Calculated properties

When Yb on Si is measured, the Schottky barrier for holes is 0.64 eV ((100) face, p-type, polycrystalline contact, I-V).
Task: estimate the r2SCAN with HSE06 band edges result for Yb on Si(110).
Answer: Schottky barrier Φ_n 0.446 eV and Schottky barrier Φ_p 0.672 eV

Q: What does r2SCAN+rVV10 with HSE06 band edges give for P63/mmc Mo2GaC(0001) on P21/m ZrS3(001) (remark: this method failed a lab check: a barrier's change between two metals on one substrate)?
A: The Schottky barrier Φ_n is 0.03 eV and the Schottky barrier Φ_p is 1.94 eV.

Task: estimate the r2SCAN with HSE06 band edges result for PdCu on top of Si(001) (remark: this method failed its lab check).
Answer: Schottky barrier Φ_n 0.59 eV and Schottky barrier Φ_p 0.53 eV

Task: estimate the r2SCAN+rVV10 with HSE06 band edges result for P4/nmm CuMnAs(100) on I-42d CuPN2(110) (remark: this method failed a lab check: a barrier's change between two metals on one substrate).
Answer: Schottky barrier Φ_n 2.11 eV and Schottky barrier Φ_p 1.18 eV